DFT results

| Compound | Symmetry | Case | Method | WF [eV] | observed |
|---|---|---|---|---|---|
| YAu₂In | - | (110) surface slab, ca. 7 Å thick, outermost gold exchanged for copper | HSE | 3.7 | - |
| (001) ScTi₂ surface | Cmcm, No. 63 | outermost layer ScTi₂, subsurface ScTi₂ | r²SCAN | 4.0 | - |
| (111) Ni₆GaAs surface | P4/mmm, No. 123 | - | r²SCAN | 4.6 | - |
| Zr6C5O | C2/m | (010) surface, 14.8 Å film | GGA-PBEsol | 3.6 | - |
| Mn4Al13Si4 | F-43m | (100) surface, ending in 2 Si over 2 Mn | r²SCAN | 4.7 | - |
| (001) Co₅Pd₂ surface | C2/m, No. 12 | film thickness 15.1 Å | r²SCAN | 4.5 | - |
| (101̄0) Sc₃Rh₂PdGa₃ surface | P6̄2m, No. 189 | film thickness 6.2 Å | optB88-vdW | 3.8 | - |
| (101̄1) ThAl₃ surface | P6₃/mmc, No. 194 | outermost layer 2 Al, subsurface Th | r²SCAN | 4.0 | - |
| (110) SrB₆ surface | Pm3̄m, No. 221 | film thickness 14.8 Å | r²SCAN | 4.9 | SrB6 (Pm-3m): work function = 2.67 eV (Richardson constant 0.14 A/cm2K2) |
| (111) La₃TiO surface | Pm3̄m, No. 221 | - | GGA-PBEsol | 3.3 | - |
| (101̄0) MgAl₂Si₂ surface | P3̄m1, No. 164 | outermost layer a half-occupied layer of Mg, subsurface AlSi | r²SCAN | 3.7 | - |
| (101̄2) Ti₂PtAuAl₂ surface | P6̄m2, No. 187 | outermost layer AuAl, subsurface Ti | r²SCAN | 4.3 | - |
| (100) Ba₂EuReO₆ surface | Fm3̄m, No. 225 | outermost layer a half-occupied layer of Ba, subsurface O | r²SCAN | 1.4 | - |
| (110) IrPdSi₂ surface | P2₁/m, No. 11 | film thickness 8.8 Å | optB86b-vdW | 4.9 | - |